crystal, space group, case, functional, remark, result, measured
Zr3CoNiCuAl3, P-6, -, r²SCAN, -, elastic modulus c11 234 GPa; elastic modulus c12 60.7 GPa; elastic modulus c13 118 GPa; elastic modulus c33 189 GPa; elastic modulus c44 107 GPa, -
chalcopyrite AgAlSe2, I-42d, "Se_i, under the most favorable growth conditions for the defect", r²SCAN with HSE06 band edges, further charges may be stable, formation energy for EF in the middle of the band gap 1.76 eV, -
Li2GeF6, P321, -, TASK, -, "computed Eg,dir^TASK − Eg,fund^TASK 0.00 eV", -
2H-MoS2, P63/mmc, -, HSE, -, high-frequency dielectric constant 11.3; real part of the refractive index 3.36; double refraction 1.452; below-gap reflectance 0.293; αel 10.0 Å³ per formula unit, "electronic permittivity = 6.25 (2H, single crystal, along c, 298 K, infrared reflectance), refractive index = 4.7 (molybdenite, at 589.3 nm), size of the birefringence = 2.3 (single crystal)"
RbDy(SeO4)2, P-3, -, r²SCAN shifted to the HSE06 gap, -, no(589 nm) 1.63; refractive index for 589 nm light polarised parallel to the c-axis 1.65, -
CaCuScTe3, P21/m, -, r²SCAN+rVV10, -, elastic modulus c11 56.0 GPa; elastic modulus c12 24.9 GPa; elastic modulus c13 42.7 GPa; elastic modulus c22 104 GPa; elastic modulus c23 30.0 GPa; elastic modulus c33 57.1 GPa, -
Ir2RhZn, I-4m2, -, GGA-PBEsol, -, frequency of the lowest Γ-point optical mode (negative values denote imaginary frequencies) 141.7 cm⁻¹; phonon-limited in-plane resistivity ρab at room temperature 8.895 μΩ cm; phonon resistivity ρph parallel to c at room temperature 15.31 μΩ cm; electron-phonon mass enhancement parameter λ 0.222; electron mean free path λ (300 K) 11.35 nm, -
In6IrO12, R-3, "(21-34)-oriented surface, top layer O, then In6IrO10", r²SCAN, -, out-of-plane displacement of outer oxygen atoms (positive away from the slab centre) -0.22 Å, -
Bi1.75V0.25Te3, R-3m, configurationally random alloy, r²SCAN+rVV10, -, average magnitude of the local V spin moment (atomic spheres) 2.15 μB, -
C13H13ClN2O2, P21, -, r²SCAN+rVV10, -, electric field gradient Vzz at Cl 35.1 ×10²¹ V/m²; EFG asymmetry (Cl) 0.10; absolute value of eQV_zz/h at the chlorine nucleus 69.4 MHz; highest Cl NQR frequency 34.8 MHz, -
C13H4BF10NO2S, P-1, -, r²SCAN+rVV10, -, distance to the convex hull 449 meV/atom; cohesive energy Ec 5.08 eV per atom; D_calc 2.08 g/cm³, -
BaCu(PO4)Cl, P212121, -, r²SCAN+U, -, absolute value of eQV_zz/h at the chlorine nucleus 9.05 MHz; highest Cl NQR frequency 5.11 MHz, -
TiRhCu4, F-43m, -, SevenNet-l3i5 (machine-learned potential), -, E_f -0.2 eV per atom, -
ordered Zr0.5Ti0.5O2, P2/c, "Cl_O, 4g site at (0.24, 0.08, 0.59)", r²SCAN with HSE06 band edges, further charges may be stable, zero-phonon line for hole capture in charge state 0 4.08 eV; Franck–Condon relaxation energy on hole trapping by the 0 charge state 0.72 eV; mean phonon energy Eph for capture of a hole by the 0 charge state 81 meV; lower limit on the Huang–Rhys factor for hole capture by a center of charge 0 8.8; classical NMP hole-capture barrier (initial charge state 0) 3.95 eV; emission maximum assuming radiative hole capture by a center of charge 0 3.36 eV, -
C14H14CdCl2N2O4, P-1, -, r²SCAN+rVV10, -, conduction-band density-of-states effective mass 3.7 m_e; effective density of states in the conduction band at room temperature 1.8e+20 per cm³; ΔE to next CB 0.09 eV; hole effective mass 3.1 m_e; hole density-of-states effective mass 4.3 m_e; VB effective density of states at room temperature 2.2e+20 per cm³, -
Y2W2Se9, P-1, -, GGA-PBEsol, -, frequency of the lowest Γ-point optical mode (negative values denote imaginary frequencies) 31.61 cm⁻¹, -